DFT results

Formula; Space group; Functional; Result
Fe3Ni8; C2/m; PBEsol; "conventional cell volume 233.5 Å³; number of atoms in the cell 22"
defect chalcopyrite CdIn2Te4; -; r²SCAN; "conventional cell volume 509.0 Å³; number of atoms in the cell 14"
FH2Li3; Cmcm; r²SCAN; conventional cell volume (Z = 4) 224.6 Å³
N2Ti3Zn2Zr; Pm; r²SCAN; conventional cell volume (8 atoms) 109.5 Å³
KTe2Tl; I4/mcm; PBEsol+D3(BJ); "conventional cell volume 489.6 Å³; number of formula units Z 4; volume per atom 30.60 Å³"
AlNb2Pt; P4/mmm; r²SCAN; "conventional cell volume 65.24 Å³; number of atoms in the cell 4"
PaTc2Ga; P4/mmm; r²SCAN; "conventional cell volume 67.28 Å³; number of atoms in the cell 4"
CoCrO4; Cmcm; PET-OMat-S (machine-learned potential); "conventional cell volume 297.4 Å³; number of atoms in the cell 24"
NbSSe3Sn; P3m1; HSE06+D3(BJ); "conventional cell volume 128.0 Å³; number of formula units Z 1"
CaFe2O4-type NaO4V2; -; r2SCANh; conventional cell volume (28 atoms) 280.6 Å³
Ge4Se3Sn2Te3; C2/m; PBEsol; "conventional cell volume 606.4 Å³; number of formula units Z 2; volume per atom 25.27 Å³"
B4MnY; Cmmm; r²SCAN; "conventional cell volume 234.0 Å³; number of formula units Z 4"